Within r²SCAN, KBe$_2$(BO$_3$)F$_2$ (space group R32) is found to have an energy spacing of the two uppermost valence bands of 0.00 eV.

Within r²SCAN+rVV10, CaAsSe$_3$ (space group P2$_1$/c) is found to have a calcium electric field gradient (V$_{zz}$) of -1.46 ×10²¹ V/m², a η$_Q$(Ca) of 0.86, an absolute value of the nuclear quadrupole coupling constant of calcium of 1.44 MHz, a highest pure quadrupole resonance frequency of calcium of 0.283 MHz, an arsenic electric field gradient (V$_{zz}$) of -0.65 ×10²¹ V/m² and a η$_Q$(As) of 0.99.

WNi$_4$ (space group I4/m) was studied in LDA (remark: doubtful: it includes the strain energy of another functional's geometry), where its heat of formation equals -0.2 eV/atom.

NaSrSb (space group F-43m) (type: ZrBeSi) was studied in derived from the RPA on a second structure type (on r²SCAN's orbitals), where its absolute RPA energy difference relative to the ZrBeSi-type structure equals 15 meV/atom.

Within GGA-PBEsol, 2H delafossite CuAlO$_2$ (-2% biaxial strain parallel to (11-20)) is found to have a total energy per atom referenced to zero strain of 13.41 meV/atom and an avg. in-plane stress (+ = tension) of -10.43 GPa.

Within AM05, ordered Ga$_{0.5}$Al$_{0.5}$BN$_2$ (space group R3m) (remark: doubtful: it includes the strain energy of another functional's geometry) is found to have a heat of formation of -0.9 eV/atom.

Within GGA-PBEsol, the Ba$_2$Pd (102) surface (space group I4$_1$/amd) is found to have a γ$_{surf}$ of 0.5 J/m^2.

The (101) surface of YMoC2 (space group Pnma) (ending in Y over C and Y) was studied in r²SCAN, where its mean in-plane tensile surface stress equals -3.3 N/m.

Ge on S's site in HgCd2S3 (space group Cc) was studied in the study of a defect (r²SCAN+rVV10, against HSE06's band edges), where its ΔE$_f$ of the defect at midgap under optimal growth conditions for its formation equals 2.46 eV.

SrZnO$_2$ (space group Pnma) was studied in r²SCAN, where its heat of formation equals -2.3 eV/atom.

Ba(NH$_3$)$_2$Br$_2$ (space group R-3m) was studied in r²SCAN+rVV10, where its mean atoms-in-molecules (AIM) basin volume for Ba equals 27.2 Å³, its mean atoms-in-molecules (AIM) basin volume for N equals 16.8 Å³, its mean atoms-in-molecules (AIM) basin volume for H equals 3.6 Å³ and its mean atoms-in-molecules (AIM) basin volume for Br equals 36.7 Å³.

Within r²SCAN, Ti$_3$AsN (space group Cmcm) is found to have an unscreened Drude plasma energy of 2.79 eV, a lowest of the three principal unscreened plasma energies of 2.19 eV, a ħω of the lowest plasmon of 20.12 eV, a −ε′/ε″ (633 nm) of 0.10, a solar absorptance of an opaque sample of 43 % and a VLT (10 nm film) of 26 %.